Calculated properties

r²SCAN run on BiScNa2S4 (P2/m) finished: volume of the unit cell = 176.6 Å³, number of formula units Z = 1
GGA-PBEsol run on Mg3Sb2P4 (P-43m) finished: volume of the unit cell (Z = 1) = 227.4 Å³
r2SCAN+rVV10 run on IrNa2O4 (C2/c) finished: volume of the unit cell = 358.4 Å³, number of atoms in the cell = 28
GGA-PBEsol run on Ni2FeGe2As (Pnma) finished: volume of the unit cell = 313.2 Å³, number of formula units Z = 4
BEEF-vdW run on Al3Se2 (R-3m) finished: volume of the unit cell (hexagonal axes, 15 atoms) = 307.6 Å³
r2SCANh run on TlCaSn2S6O24 (R3) finished: volume of the unit cell (hexagonal axes, 204 atoms) = 2942 Å³, volume per atom = 14.42 Å³
LDA run on Rb2Sb2STeSe2 (P1) finished: volume of the unit cell (8 atoms) = 272.9 Å³
r²SCAN run on RePd2 (P-3m1) finished: volume of the unit cell (Z = 1) = 44.04 Å³
GGA-PBEsol run on ordered Y2Se1.5S1.5 (Pmc21) finished: volume of the unit cell (20 atoms) = 445.8 Å³
GGA-PBEsol run on Pt4RhSc5 (P4/mmm) finished: volume of the unit cell = 171.0 Å³, number of atoms in the cell = 10
r2SCAN+rVV10 run on SnPb2Cl8 (C2/m) finished: volume of the unit cell (22 atoms) = 610.9 Å³
GGA-PBEsol run on InGa2PAs2 (Imm2) finished: volume of the unit cell = 282.4 Å³, number of formula units Z = 2